Computed values

CdSb (Fm-3m) / DFT-LDA / volume of the unit cell: 198.8 Å³ / number of atoms in the cell: 8 / volume per atom: 24.85 Å³
zinc-blende SiGe / PET-MAD-S 1.6 (machine-learned potential) / volume of the unit cell (8 atoms): 171.2 Å³ / volume per atom: 21.40 Å³
orthorhombic K2BaCeS4 (No. 74) / r2SCAN+rVV10 / volume of the unit cell (Z = 4): 937.9 Å³
tetragonal Zn(NH2)2 (No. 122) / HSE06 hybrid DFT / volume of the unit cell (Z = 4): 290.1 Å³
monoclinic CsBa2Mo2ReO12 (No. 15) / r2SCAN meta-GGA / volume of the unit cell: 1297 Å³ / number of atoms in the cell: 72
trigonal Na2BeSnP2 (No. 156) / GGA-PBEsol / volume of the unit cell: 125.9 Å³ / number of formula units Z: 1
orthorhombic CoPt (No. 62) / r2SCAN+rVV10 / volume of the unit cell: 105.6 Å³ / number of atoms in the cell: 8
monoclinic Ga4NbO8 (No. 12) / r2SCAN meta-GGA / volume of the unit cell (Z = 2): 298.7 Å³
rhombohedral Sn7Pb6Si (No. 160) / PET-MAD-S 1.6 (machine-learned potential) / volume of the unit cell (hexagonal axes, 42 atoms): 1546 Å³
tetragonal AgTlSe2 (No. 122) / PET-OMAD-S (machine-learned potential) / volume of the unit cell (Z = 4): 454.0 Å³
monoclinic RbKTeBr4I2 (No. 8) / PET-OMAD-S+D3(BJ) (machine-learned potential) / volume of the unit cell (18 atoms): 606.8 Å³
tetragonal Ba2HgWO6 (No. 87) / r2SCAN meta-GGA / volume of the unit cell: 301.2 Å³ / number of atoms in the cell: 20